First-principles data

crystal  symmetry  system  method  remark  ΔHf (EF = E_VBM + Eg/2) [eV]
Cu3SbSe3  Pnma  interstitial Se, in the growth that favours it most  r2SCAN with HSE06 band edges  -  1.76
orthorhombic Dy2OS2  Pnma  interstitial O, under the most favorable growth conditions for the defect  r2SCAN with HSE06 band edges  further charges may be stable  1.34